Calculated properties

According to r2SCAN, the La-In-Ga compound La6InGa2 (Immm) has a distance to the convex hull of 35 meV/atom, a cohesive energy of the solid of 3.98 eV per atom, a density of states at the Fermi energy of 0.91 per eV per atom, a Sommerfeld constant without mass enhancement of 19.35 mJ/(mol K²) and a ρ of 6.13 g/cm³.

At the r2SCAN level, the Ni-Pd-Ga compound Ni3Pd2Ga8 (Cmmm) shows a distance to the convex hull of 63 meV/atom, a cohesive energy of the solid of 3.84 eV per atom, a density of states at the Fermi energy of 0.35 per eV per atom, a Sommerfeld constant without mass enhancement of 10.8 mJ/(mol K²) and a ρ of 8.07 g/cm³.